Simulation summary

GGA-PBEsol predicts that a sheet of GeSb<sub>2</sub>Se<sub>4</sub> has an avg. NN distance r<sub>NN</sub> of 2.755 Å, a z<sub>max</sub> − z<sub>min</sub> of the atomic positions of 10.29 Å, a unit-cell parameter a of 3.942 Å and a mean distance between the Se site and its first-shell neighbors of 2.857 Å.
r²SCAN gives rhombohedral ZrVCSi in R3m (in the ZrTaCSi lattice) an avg. NN distance r<sub>NN</sub> of 2.314 Å and a ⟨d<sub>NN</sub>⟩ (V site, 3-fold coordination) of 2.121 Å.
r²SCAN gives Zr3Os2Pt in P-3m1 a calculated density of 13.13 g/cm³, a formation energy ΔE<sub>cp</sub> relative to the most competing phases of 147 meV atom⁻¹, an E<sub>coh</sub> per atom of 7.17 eV/atom and a density of states at the Fermi level of 0.68 per eV per atom.
GGA-PBEsol gives rhombohedral ordered In<sub>0.5</sub>Al<sub>0.5</sub>N in R3m (under biaxial strain of +3% in the (0001) plane, other dimensions fixed) a CBM effective mass of 0.11 m_e.